Task: estimate the r2SCAN+rVV10 result for C10H6CuN6O8 in P-1, No. 2.
Answer: convex hull distance ΔE_hull 438 meV atom⁻¹, cohesive energy (E_coh) 4.98 eV atom⁻¹ and density 2.08 g cm⁻³

Q: What does r²SCAN give for FrNb3O8 in Cmcm, No. 63?
A: The convex hull distance ΔE_hull is 10 meV atom⁻¹, the density is 5.21 g cm⁻³ and the ΔHf (incl. SOC) is -2.838 eV atom⁻¹.

Q: What does r²SCAN give for Pm2ScRhO6 in P21/c, No. 14 (remark: 4f levels left out)?
A: The convex hull distance ΔE_hull is 2 meV atom⁻¹ and the density is 7.17 g cm⁻³.

Q: What does r2SCAN+rVV10 give for Cs3GeS3 in C2/m, No. 12?
A: The convex hull distance ΔE_hull is 0.0 meV atom⁻¹, the cohesive energy (E_coh) is 3.49 eV atom⁻¹ and the density is 3.91 g cm⁻³.